DFT results

Calculations on AlZnNi4Zr2 [P-3m1, trigonal] with DFT-r2SCAN yield an energy above the convex hull of 4 meV per atom, an E_coh per atom of 4.91 eV per atom, a DOS at EF of 0.71 per eV per atom, a Sommerfeld constant without mass enhancement of 13.28 mJ/(mol K²) and a volumetric mass density of 7.36 g/cc.
With DFT-r2SCAN, we obtain for stoichiometric Pd5Al3 a volume change on formation from the elements of -6.60 %, a ΔfH of -664.8 kJ/mol and an energy above the convex hull of competing phases of 0.232 kJ/mol.
Calculations on Cu2Pd9Rh [P4/mmm, tetragonal] with DFT-r2SCAN yield an energy above the convex hull of 29 meV per atom, an E_coh per atom of 4.19 eV per atom, a DOS at EF of 1.04 per eV per atom, a Sommerfeld constant without mass enhancement of 29.5 mJ/(mol K²) and a volumetric mass density of 11.45 g/cc.
Calculations on Sn4Cu2NbZr [P4mm, tetragonal] with DFT-r2SCAN yield an energy above the convex hull of 46 meV per atom, an E_coh per atom of 4.29 eV per atom, a DOS at EF of 0.24 per eV per atom, a Sommerfeld constant without mass enhancement of 4.48 mJ/(mol K²), a volumetric mass density of 8.43 g/cc and a heat of formation with spin-orbit effects included of -0.171 eV per atom.
Calculations on Co3Au3Sn2 [Pm] (+1% uniaxial strain along [010]) with PBEsol+DMFT yield a linear specific heat coefficient γ of 42.296 mJ/(mol K²).
With DFT-r2SCAN, we obtain for AgTeO4 [P21/c, monoclinic] a heat capacity at 50 K and constant volume of 17.4 J/(mol K), a heat capacity at 100 K and constant volume of 47.4 J/(mol K), a heat capacity at 200 K and constant volume of 90.6 J/(mol K), a heat capacity at 298 K and constant volume of 114.6 J/(mol K), a heat capacity at 600 K and constant volume of 138.6 J/(mol K) and a heat capacity at 1000 K and constant volume of 145.8 J/(mol K).
Calculations on Ni0.44Pt0.31P0.25 glass with DFT-r2SCAN (remark: a learned potential made the glass) yield a vibrational entropy at 300 K of 4.03 k_B per atom and an E_ZPE of 35.2 meV per atom.
Calculations on Cd2AgK3Cl9 [P-3m1, trigonal] with r2SCAN+rVV10 yield an energy above the convex hull of 75 meV per atom, an E_coh per atom of 2.94 eV per atom, a DOS at EF of 0.14 per eV per atom, a Sommerfeld constant without mass enhancement of 5.0 mJ/(mol K²) and a volumetric mass density of 3.17 g/cc.
With DFT-r2SCAN, we obtain for LaRhAs2 [Cmcm] an energy above the convex hull of 67 meV per atom, an E_coh per atom of 4.91 eV per atom, a DOS at EF of 0.33 per eV per atom, a Sommerfeld constant without mass enhancement of 3.08 mJ/(mol K²) and a volumetric mass density of 7.79 g/cc.
Calculations on bismuth indate (BiInO3) [Pna21, orthorhombic] with DFT-r2SCAN yield a heat capacity at 50 K and constant volume of 24.5 J/(mol K), a heat capacity at 100 K and constant volume of 52.5 J/(mol K), a heat capacity at 200 K and constant volume of 88.0 J/(mol K), a heat capacity at 298 K and constant volume of 104.5 J/(mol K), a heat capacity at 600 K and constant volume of 119.0 J/(mol K) and a heat capacity at 1000 K and constant volume of 122.5 J/(mol K).
Calculations on Ga6VY2 [P-3m1, trigonal] with DFT-r2SCAN yield an energy above the convex hull of 99 meV per atom, an E_coh per atom of 3.85 eV per atom, a DOS at EF of 0.35 per eV per atom, a Sommerfeld constant without mass enhancement of 7.38 mJ/(mol K²) and a volumetric mass density of 6.41 g/cc.
With r2SCAN+U, we obtain for platinum cobalt oxide (CoPtO2) [R-3m, rhombohedral] a mean atomic volume Vat (T = 300 K) of 10.36 Å3/atom, a density at 300 K of 11.47 g/cc, a bulk modulus without zero-point or thermal effects of 254 GPa, a bulk modulus K at T = 0 K of 247 GPa, a bulk modulus K at T = 300 K of 244 GPa and an isobaric heat capacity at 300 K of 70.4 J/(mol K).
Calculations on GaIn2N3 [P-3m1, trigonal] with PET-OMAD-S (machine-learned potential) yield a lowest q = 0 optical phonon frequency ν_opt (minus sign if imaginary) of 107.5 cm-1, a mean coefficient of linear thermal expansion at T = 300 K of 14.71 ppm/°C, a CTE perpendicular to c at 300 K of 15.32 ppm/°C, a linear expansion coefficient α∥c at 300 K of 13.48 ppm/°C, a Grüneisen parameter at 300 K of 2.623 and a molar heat capacity at constant pressure and 300 K of 131.40 J/(mol K).
Calculations on InGeS3 [P-31m, trigonal] with r2SCAN+rVV10 yield a heat capacity at 50 K and constant volume of 29.0 J/(mol K), a heat capacity at 100 K and constant volume of 65.0 J/(mol K), a heat capacity at 200 K and constant volume of 100.5 J/(mol K), a heat capacity at 298 K and constant volume of 112.5 J/(mol K), a heat capacity at 600 K and constant volume of 121.5 J/(mol K) and a heat capacity at 1000 K and constant volume of 123.5 J/(mol K).
With PBEsol+DMFT, we obtain for chromium monocarbide (CrC) [Cmcm, orthorhombic] a linear specific heat coefficient γ of 3.202 mJ/(mol K²).
With r2SCAN+rVV10, we obtain for Ga0.42Ge0.3W0.2In0.08O1.95 glass (remark: a learned potential made the glass) a vibrational entropy at 300 K of 2.45 k_B per atom and an E_ZPE of 74.1 meV per atom.
With DFT-r2SCAN, we obtain for Ag3Mg4 [I4/mmm, tetragonal] an energy above the convex hull of 2 meV per atom, an E_coh per atom of 2.39 eV per atom, a DOS at EF of 0.27 per eV per atom, a Sommerfeld constant without mass enhancement of 4.41 mJ/(mol K²) and a volumetric mass density of 5.36 g/cc.
Calculations on LiRbS [P4/nmm, tetragonal] with DFT-PBEsol yield an entropy (298.15 K) of 98.22 J/(mol K).
With r2SCAN+rVV10, we obtain for CuPd2Ba6 [C2/m, monoclinic] an energy above the convex hull of 40 meV per atom, an E_coh per atom of 3.18 eV per atom, a DOS at EF of 0.75 per eV per atom, a Sommerfeld constant without mass enhancement of 15.93 mJ/(mol K²) and a volumetric mass density of 4.54 g/cc.
Calculations on Sn5IrCa [P4/mmm, tetragonal] with DFT-r2SCAN yield an energy above the convex hull of 107 meV per atom, an E_coh per atom of 3.91 eV per atom, a DOS at EF of 0.32 per eV per atom, a Sommerfeld constant without mass enhancement of 5.25 mJ/(mol K²), a volumetric mass density of 8.04 g/cc and a heat of formation with spin-orbit effects included of -0.256 eV per atom.
Calculations on Al2Pt3Nb [P4/mmm, tetragonal] with DFT-r2SCAN yield an energy above the convex hull of 70 meV per atom, an E_coh per atom of 6.02 eV per atom, a DOS at EF of 0.46 per eV per atom, a Sommerfeld constant without mass enhancement of 6.48 mJ/(mol K²), a volumetric mass density of 13.58 g/cc and a heat of formation with spin-orbit effects included of -0.884 eV per atom.
Calculations on PdFeZr2Sb2 [I-42d, tetragonal] with DFT-r2SCAN yield a vibrational entropy at 50 K of 14.4 J/(mol K), a vibrational entropy at 100 K of 58.8 J/(mol K), a vibrational entropy at 200 K of 138.6 J/(mol K), a vibrational entropy at 298 K of 192.6 J/(mol K), a vibrational entropy at 600 K of 294.0 J/(mol K) and a vibrational entropy at 1000 K of 369.6 J/(mol K).
With DFT-r2SCAN, we obtain for Tl2ScLi [P4/mmm, tetragonal] an energy above the convex hull of 0.0 meV per atom, an E_coh per atom of 2.78 eV per atom, a DOS at EF of 0.45 per eV per atom, a Sommerfeld constant without mass enhancement of 4.28 mJ/(mol K²), a volumetric mass density of 8.72 g/cc and a heat of formation with spin-orbit effects included of -0.384 eV per atom.
Calculations on TmOsB4 [Pbam] with DFT-r2SCAN (remark: 4f levels left out) yield an energy above the convex hull of 0.0 meV per atom, a DOS at EF of 0.13 per eV per atom, a Sommerfeld constant without mass enhancement of 1.92 mJ/(mol K²), a volumetric mass density of 11.17 g/cc and a heat of formation with spin-orbit effects included of -0.664 eV per atom.